* AgCu3 [I4/mmm]: r2SCAN energy above hull 102 meV/atom, cohesive energy 3.54 eV/atom, states at Fermi level 0.28 per eV per atom, unenhanced Sommerfeld coefficient 2.64 mJ/(mol K²), density 9.58 g/cm³
* Cu3K3As2 [R-3m]: r2SCAN isochoric heat capacity (50 K) 92.0 J/(mol K), isochoric heat capacity (100 K) 151.2 J/(mol K), isochoric heat capacity (200 K) 184.0 J/(mol K), isochoric heat capacity (298 K) 192.0 J/(mol K), isochoric heat capacity (600 K) 197.6 J/(mol K), isochoric heat capacity (1000 K) 199.2 J/(mol K)
* a-Nb2O5-Ta2O5 (molar ratio 72:28): r2SCAN+rVV10 (remark: a learned potential made the glass; the cells have voids) vibrational entropy at 300 K 2.41 k_B per atom, zero-point energy 71.5 meV/atom
* W5V3 [Im-3m]: PBEsol+DMFT electronic heat capacity coefficient γ 10.432 mJ/(mol K²)